At the SevenNet-l3i5+D3(BJ) (machine-learned potential) level, orthorhombic ZnHfO3 (No. 62) shows a conventional cell volume (Z = 4) of 226.7 Å³. At the MACE-MPA-0 (machine-learned potential) level, rhombohedral Zr4C3N (No. 166) shows a conventional cell volume (hexagonal axes) of 310.6 Å³ and a number of formula units Z of 3. At the OFR2 level, CoRuGa (P63/mmc) shows a conventional cell volume of 75.48 Å³ and a number of formula units Z of 2. At the DFT (PBEsol) level, monoclinic Pd3TeSe3 (No. 8) shows a conventional cell volume of 279.0 Å³, a number of formula units Z of 2 and a volume per atom of 19.93 Å³. According to DFT-LDA, HfTi3C2 (Pm) has a conventional cell volume of 79.91 Å³, a number of formula units Z of 1 and a volume per atom of 13.32 Å³. At the r2SCAN meta-GGA level, hexagonal La2PdAs2 (No. 194) shows a conventional cell volume (Z = 2) of 254.2 Å³ and a volume per atom of 25.42 Å³. At the r2SCAN+U level, cubic LiFeAl4O8 (No. 216) shows a conventional cell volume of 515.8 Å³ and a number of formula units Z of 4. According to PET-OMAD-S (machine-learned potential), triclinic Cu4Si2Te5Se (No. 1) has a conventional cell volume (12 atoms) of 295.7 Å³.